Simulation summary

HSE06 hybrid DFT gives Al on Zn's site in ZnSc2S4 (Fd-3m) a charge-state transition level (0/+1) referenced to the VBM of 1.55 eV and a charge-state transition level (0/+1) under the CBM of 0.02 eV.
r2SCAN meta-GGA predicts that Mg2ScTaO6 (R3) has an average QTAIM atomic volume of Mg of 4.7 Å^3, an average QTAIM atomic volume of Sc of 8.4 Å^3, an average QTAIM atomic volume of Ta of 9.0 Å^3 and an average QTAIM atomic volume of O of 13.8 Å^3.
r2SCAN meta-GGA predicts that the (116) surface of chalcopyrite ZnSnP2 (I-42d) has a surface energy of 0.9 J m-2.
HSE06 hybrid DFT gives a defect pair of a Ge-on-Zr substitution and a N-on-O substitution (Ge_Zr–N_O) in monoclinic zirconia (remark: the host may rearrange around Ge_Zr–N_O(+7); Ge_Zr–N_O(+7) may not be converged; Ge_Zr–N_O(+5) has rearranged away from the named sites) a charge-state transition level (+5/+7) referenced to the VBM of 0.40 eV and a charge-state transition level (+5/+7) under the CBM of 4.81 eV.
r²SCAN+rVV10 predicts that amorphous Lu2O3-doped HfO2 (9.9 mol% Lu2O3) (remark: a learned potential made the glass) has a harmonic specific heat at 100 K of 0.115 J/(g K), a harmonic specific heat at 150 K of 0.170 J/(g K), a harmonic specific heat at 200 K of 0.212 J/(g K), a harmonic specific heat at 250 K of 0.244 J/(g K), a harmonic specific heat at 300 K of 0.267 J/(g K) and a harmonic specific heat at 400 K of 0.296 J/(g K).
r2SCAN meta-GGA gives the (101) surface of LaPd2Ge2 (I4/mmm) (ending in Pd over Ge) an E_vac − E_F of 4.8 eV.
r2SCAN meta-GGA gives Mg2NbN3 (C2/m) a ⟨ε_∞⟩ of 8.347 and a direction-averaged n(0) of 2.889.
r2SCAN meta-GGA gives Na14Cd2O9 (P-3) (at 300 K) a heat-carrier mean free path (median) of 33 nm, a median group velocity v_g of the heat carriers of 3.0 km/s and a thermal-conductivity-weighted median phonon lifetime of 9.0 ps.
r²SCAN+rVV10 gives tellurium (Te) (Pm-3m) a ħω_p (intraband, unscreened) of 10.97 eV, an energy of the lowest plasmon mode of 5.46 eV, a localised surface plasmon Q factor (−ε_1/ε_2) for 633 nm light of 14, a solar-weighted absorptance of an optically thick sample of 2 %, a visible light transmittance of a 10 nm film of 29 % and an average interband ε₂ between 800 and 2500 nm of 14.
r2SCAN meta-GGA gives a defect pair of a C-on-Si antisite and a F-on-C substitution (C_Si–F_C) in 4H-silicon carbide (P63mc) a charge-state transition level (+2/+3) referenced to the VBM of 0.49 eV, a charge-state transition level (+1/+2) referenced to the VBM of 1.31 eV, a charge-state transition level (0/+1) referenced to the VBM of 1.61 eV, a charge-state transition level (-1/0) referenced to the VBM of 2.51 eV and a charge-state transition level (-3/-1) referenced to the VBM of 2.58 eV.
r²SCAN+rVV10 gives C5H11NNiO7S (P21) an E_above_hull of 122 meV per atom, a cohesion energy of 4.47 eV per atom and a mass per unit volume of 2.06 g/cm3.
r²SCAN shifted to the HSE06 gap gives ordered Cs0.5Rb1.5TlF3 (C2/m) a refractive index extrapolated to infinite wavelength of 1.64, an ε_∞ of 2.70, an optical constant n at 589 nm of 1.67, a double refraction at long wavelengths of 0.016, a birefringence (λ = 589 nm) of 0.020 and a ν_d of 34.
HSE06 hybrid DFT predicts that Sr on Hf's site in HfZrO4 (Pc) (an ordered alloy) (remark: the host may rearrange around Sr_Hf(+2)) has a total magnetization for charge state q = +2 of 2 μ_B.
r2SCAN meta-GGA predicts that In2S3 (R-3) has an average self-force constant of In of 115 N/m and an average self-force constant of S of 111 N/m.
r2SCAN meta-GGA gives FeRh5Zn2B2 (P4/mbm) a mean atomic volume of 12 Å3/atom.
HSE06 + SOC predicts that hole carriers in ordered MgSe0.5S0.5 (I-42d) has a thermopower S with 1e+18 carriers/cm³ at 900 K of 802 μV/K, a thermopower S with 1e+19 carriers/cm³ at 900 K of 603 μV/K, a thermopower S with 1e+20 carriers/cm³ at 900 K of 406 μV/K and a thermopower S with 1e+21 carriers/cm³ at 900 K of 214 μV/K.
r²SCAN+rVV10 gives amorphous La2O3-doped HfO2 (8.1 mol% La2O3) (remark: a learned potential made the glass) a dens. of 8.94 g/cm3.
r²SCAN+rVV10 predicts that RbGdZnSe3 (Cmcm) has a rubidium 4p occupation number per atom of 6.0, an occupied Rb 4p band center relative to the valence band maximum of -10.36 eV, a gadolinium 5d occupation number per atom of 1.9, a gadolinium 4f occupation number per atom of 7.1, an occupied Gd 4f band center relative to the valence band maximum of -4.34 eV and a zinc 3d occupation number per atom of 10.
r2SCAN meta-GGA predicts that Ta2Co5AlB2 (P4/mbm) has a boron 2p occupation number per atom of 2.8 and a band center ε_2p − E_F of occupied B states of -4.69 eV.
r²SCAN+rVV10 with HSE06 band edges gives Co on Pb's site in rock-salt PbSe (Fm-3m) (in the growth that favours it most) an energy of defect formation with the Fermi level at the gap centre of 0.81 eV.
r²SCAN+D4 gives an As-on-Cu substitution (As_Cu) in delafossite LaCuO2 (1 in 8) a computed widest band gap in the vicinity of the Fermi level of 1.067 eV and a computed highest occupied to lowest unoccupied eigenvalue gap of 0.710 eV.
TM predicts that RhNi2Ag3 (P4/mmm) (on the lattice of RhNi2Zn3) has a net spin moment of 0.2 μB/atom.
r²SCANh gives ordered Zn0.2Cd0.2Hg0.6S0.4Te0.6 (Pm) (+1% biaxial strain in the (001) plane) a computed smallest direct gap of 0.220 eV.
N12-SX predicts that Sn2BiNbO6 (R3) has a computed bandgap of 2.8 eV.